DFT results

* CoRuZnSn (F-43m): r2SCAN meta-GGA unscreened Drude plasma frequency ħω_p 4.62 eV, lowest volume plasmon energy E_p 18.87 eV, plasmonic FOM (−Re ε/Im ε) at 633 nm 0.28, solar absorptance at zero transmittance 42 %, daylight transmittance of a 10 nm film 31 %, mean imaginary part of the interband dielectric function from 800 to 2500 nm 32
* RbNaMgP2O7 (Cmc21), electrons: r²SCAN with spin–orbit coupling thermoelectric power at 300 K and a carrier density of 1e+18 cm⁻³ -419 uV/K, thermoelectric power at 300 K and a carrier density of 1e+19 cm⁻³ -227 uV/K, thermoelectric power at 300 K and a carrier density of 1e+20 cm⁻³ -75 uV/K
* CaCoTeO₅ (C2/c): r²SCAN+U principal EFG component V_zz at the Ca site 5.57 ×10²¹ V/m², Ca quadrupolar asymmetry parameter η_Q 0.02, Ca quadrupolar coupling magnitude 5.49 MHz, highest zero-field quadrupole resonance frequency of the Ca nuclei 1.18 MHz, principal EFG component V_zz at the Co site 4.50 ×10²¹ V/m², Co quadrupolar asymmetry parameter η_Q 0.44
* La-Mg-Ni-Rh compound La₂Mg₄NiRh (Amm2): r2SCAN meta-GGA (remark: metallic, and in good metals electrons carry most of the heat) B/G ratio 2.87, longitudinal speed of sound 4.04 km s⁻¹, sound velocity v_T (shear mode) 1.97 km s⁻¹, mean acoustic wave velocity 2.21 km s⁻¹, Debye temperature 233 K, κ_min 0.55 W/m-K